CoPdAu2In in P3m1 by r2SCAN => cell parameter a 4.309 Å, lattice parameter c 5.672 Å, calculated density 12.27 g/cm³, average nearest-neighbor distance ⟨d_NN⟩ 2.677 Å, shortest center-to-vertex distance in the Au coordination polyhedron 2.586 Å, longest center-to-vertex distance in the Au coordination polyhedron 2.928 Å
Ba2La4SO7 in R3m, (0001) biaxial strain, ε = +3% by HSE06 => cell parameter a 7.775 Å, lattice parameter c 17.93 Å, calculated density 5.172 g/cm³, average nearest-neighbor distance ⟨d_NN⟩ 2.491 Å, shortest center-to-vertex distance in the La coordination polyhedron 2.428 Å, longest center-to-vertex distance in the La coordination polyhedron 2.582 Å
AlB2-type NbB2 in P6/mmm by r2SCAN => cell parameter a 3.103 Å, lattice parameter c 3.320 Å, calculated density 6.871 g/cm³, average nearest-neighbor distance ⟨d_NN⟩ 2.008 Å [lab value: a = 3.086 Å (hexagonal), density = 7000 kg/m³ (hexagonal)]
Ba2PtSe in P4/mmm by r2SCAN => cell parameter a 4.617 Å, lattice parameter c 6.525 Å, calculated density 6.551 g/cm³, average nearest-neighbor distance ⟨d_NN⟩ 3.263 Å
Ba2PtNi3 in R-3m by r2SCAN => cell parameter a 5.450 Å, lattice parameter c 13.11 Å, calculated density 9.541 g/cm³, average nearest-neighbor distance ⟨d_NN⟩ 2.842 Å, shortest center-to-vertex distance in the Ba coordination polyhedron 3.143 Å, longest center-to-vertex distance in the Ba coordination polyhedron 3.324 Å
cesium diuranate (Cs2U2O7) in C2/m, barium dopant on a cesium site (Ba_Cs), dopant: Ba, 16.7% by PBEsol => cell parameter a 14.44 Å, length of lattice vector b 4.282 Å, lattice parameter c 7.301 Å, average distance from the dopant site to its 7 nearest neighbors 2.836 Å, volume change per atom -3.283 %
Zr4CrN5 in R-3m, +3.6% uniaxial strain along [0001] by PBEsol => cell parameter a 3.153 Å, lattice parameter c 39.28 Å, calculated density 7.171 g/cm³, average nearest-neighbor distance ⟨d_NN⟩ 2.226 Å, shortest center-to-vertex distance in the N coordination polyhedron 2.122 Å, longest center-to-vertex distance in the N coordination polyhedron 2.292 Å
InAlBP3 in P3m1 by r2SCAN => cell parameter a 3.750 Å, lattice parameter c 9.462 Å
InAl3P3Bi in P3m1 by r2SCAN => cell parameter a 4.083 Å, lattice parameter c 13.51 Å, calculated density 4.237 g/cm³, average nearest-neighbor distance ⟨d_NN⟩ 2.447 Å, shortest center-to-vertex distance in the Bi coordination polyhedron 2.626 Å, longest center-to-vertex distance in the Bi coordination polyhedron 2.723 Å
Pt3TeSSe4 in P3m1, Bi substituting for Se (site 4 of 4), 1 in 16 by r2SCAN+D3(BJ) => cell parameter a 3.780 Å, lattice parameter c 15.37 Å, average distance from the dopant site to its 3 nearest neighbors 2.738 Å, volume change per atom -0.148 %
Zr3W2 in I4/mmm, +1.6% axial strain in the [001] direction by r2SCAN => cell parameter a 3.367 Å, lattice parameter c 17.55 Å, calculated density 10.70 g/cm³, average nearest-neighbor distance ⟨d_NN⟩ 2.853 Å, shortest center-to-vertex distance in the W coordination polyhedron 2.828 Å, longest center-to-vertex distance in the W coordination polyhedron 2.954 Å
CrNi3Te4 in R3m, 120° spiral spin structure by PBEsol => cell parameter a 7.919 Å, lattice parameter c 9.717 Å, calculated density 6.972 g/cm³, average nearest-neighbor distance ⟨d_NN⟩ 2.459 Å
CuCNS in P63mc, -1.6% axial strain in the [1-100] direction by PBEsol => cell parameter a 3.726 Å, lattice parameter c 10.88 Å, calculated density 3.052 g/cm³, average nearest-neighbor distance ⟨d_NN⟩ 1.468 Å, shortest center-to-vertex distance in the N coordination polyhedron 1.175 Å, longest center-to-vertex distance in the N coordination polyhedron 1.175 Å [lab value: unstrained CuCNS (β, 2H, P63mc): a = 3.856, c = 10.97 Å (single crystal, X-ray diffraction); unstrained CuCNS (phase not stated): density = 2843 kg/m³ (298 K)]
CaCu5-type lanthanum pentanickel by BEEF-vdW => cell parameter a 5.040 Å, lattice parameter c 4.020 Å [lab value: a = 5.014, c = 3.983 Å (CaCu5 type)]
Rh3Sn7 in Im-3m by r2SCAN => cell parameter a 9.416 Å
chalcopyrite ZnSiAs2 in I-42d, -2.4% biaxial strain in the (110) plane by HSE06 => cell parameter a 5.600 Å, lattice parameter c 10.66 Å, calculated density 4.838 g/cm³, average nearest-neighbor distance ⟨d_NN⟩ 2.352 Å, shortest center-to-vertex distance in the Zn coordination polyhedron 2.422 Å, longest center-to-vertex distance in the Zn coordination polyhedron 2.454 Å [lab value: unstrained ZnSiAs2 (I-42d): a = 5.606 Å; unstrained ZnSiAs2 (chalcopyrite, I-42d): density = 4.7 g/cm³]
tetragonal zircon bismuth vanadate by HSE06 => cell parameter a 7.311 Å, lattice parameter c 6.409 Å [lab value: a = 7.303, c = 6.458 Å (dreyerite, zircon type)]
mercury(II) cyanamide (HgCN2) in P21/c, antimony dopant on a mercury site (Sb_Hg), 1 out of 8 by rVV10 => cell parameter a 5.426 Å, length of lattice vector b 7.320 Å, lattice parameter c 6.928 Å, volume change per atom -0.256 %
ScAgSe2 in R3m by HSE06 => cell parameter a 3.932 Å, lattice parameter c 21.46 Å, calculated density 5.388 g/cm³, average nearest-neighbor distance ⟨d_NN⟩ 2.639 Å [lab value: ScAgSe2 (orthorhombic, AgErSe2 type, P212121): density = 5.33 g/cm³ (X-ray density)]
ZnCo2O4 in Fd-3m by RPBE => cell parameter a 8.232 Å [lab value: a = 8.047 Å (spinel)]
Ta7W5 in Cmmm by r2SCAN => cell parameter a 6.486 Å, length of lattice vector b 19.59 Å, lattice parameter c 3.228 Å, calculated density 17.70 g/cm³, average nearest-neighbor distance ⟨d_NN⟩ 2.786 Å
W2MoS2Se2Te2 in P3m1, (0001) biaxial strain, ε = +3% by r2SCAN+D3(BJ) => cell parameter a 3.419 Å, lattice parameter c 20.25 Å, calculated density 7.623 g/cm³, average nearest-neighbor distance ⟨d_NN⟩ 2.575 Å, shortest center-to-vertex distance in the W coordination polyhedron 2.469 Å, longest center-to-vertex distance in the W coordination polyhedron 2.557 Å
Hg3AsS4Cl in P63mc by r2SCAN-L => cell parameter a 7.553 Å, lattice parameter c 9.223 Å [lab value: a = 7.451, c = 9.003 Å (hexagonal)]
ordered KIn0.5Ga0.5Te2 in I-4, I-4 ordering, 100% unlike pairs by HSE06 => cell parameter a 7.954 Å, lattice parameter c 9.922 Å, calculated density 4.091 g/cm³, average nearest-neighbor distance ⟨d_NN⟩ 2.869 Å